Calculated properties

lautite (CuAsS) (Pnma), neutral S vacancy, S-rich by DFT (r2SCAN) => unrelaxed formation energy 2.58 eV, change of net moment 0.0 μB
Sn$_2$Sr$_5$As$_6$ (Pbam), neutral As vacancy, site 4h at 0.08 0.4 0.5, As-rich by r²SCAN+rVV10 => unrelaxed formation energy 1.74 eV
ordered In$_{0.125}$Ga$_{0.875}$Sb (F$\bar{4}$3m), neutral Ga vacancy, site 24g at 0.0 0.25 0.25, Ga-rich by r²SCAN+rVV10 => unrelaxed formation energy 2.65 eV
γ-barium metaphosphate, neutral Ba vacancy, Ba-rich by DFT (r2SCAN) => unrelaxed formation energy 13.41 eV, change of net moment 2 μB
La2Au3Ga4Sn (P-4m2), neutral Ga vacancy, site 2g at 0 0.5 0.85, Ga-rich by DFT (r2SCAN) => unrelaxed formation energy 1.30 eV
WMoSe4 (P-6m2), neutral Se vacancy, site 2i at 2/3 1/3 0.37, Se-rich by r²SCAN+rVV10 => unrelaxed formation energy 3.27 eV, change of net moment 0.0 μB
Li$_3$NbO$_4$ (lithium orthoniobate) (I$\bar{4}$3m), neutral O vacancy, site 8c at 0.11 0.11 0.11, O-rich by DFT (r2SCAN) => unrelaxed formation energy 6.15 eV, change of net moment 0.0 μB
3R-MoSeS (R3m), neutral Se vacancy, Se-rich by r²SCAN+rVV10 => unrelaxed formation energy 3.04 eV, change of net moment 0.0 μB
post-perovskite RhCaO$_3$, neutral O vacancy, site 8f at 0 0.37 0.55, O-rich by DFT (r2SCAN) => unrelaxed formation energy 3.43 eV, change of net moment 0.0 μB
chalcopyrite copper aluminum diselenide, neutral Se vacancy, Se-rich by DFT (r2SCAN) => unrelaxed formation energy 4.57 eV, change of net moment 0.0 μB
VTaO$_5$ (P2$_1$/c), neutral vanadium vacancy, site 4e at 0.35 0.24 0.91, V-rich by DFT (r2SCAN) => unrelaxed formation energy 17.62 eV, change of net moment 1 μB
HfSe$_3$ (hafnium triselenide) (P2$_1$/m), neutral Se vacancy, site 2e at 0.05 0.25 0.83, Se-rich by r²SCAN+rVV10 => unrelaxed formation energy 1.25 eV, change of net moment 0.0 μB
MnRuRhSb (F-43m), neutral Mn vacancy, Mn-rich by DFT (r2SCAN) => unrelaxed formation energy 1.08 eV, change of net moment -6.9 μB
Zr4Pt2N (Fd-3m), neutral Pt vacancy, Pt-rich by DFT (r2SCAN) => unrelaxed formation energy 4.01 eV
ZrHf$_{12}$N$_7$ (R$\bar{3}$), neutral N vacancy, site 18f at 0.05 0.87 0.83, N-rich by DFT (r2SCAN) => unrelaxed formation energy 3.88 eV, change of net moment 0.0 μB
3R graphite (carbon), neutral vacancy, C-rich by r²SCAN+rVV10 => unrelaxed formation energy 8.72 eV, change of net moment 0.0 μB